Tl2TiO3 (space group Pnma, no. 62) by the Bethe-Salpeter equation for an X-ray absorption spectrum (on r2SCAN's bands) (remark: at one of O's 3 sites) -> O K-edge XANES first-peak cross section (BSE) 2.28 Mb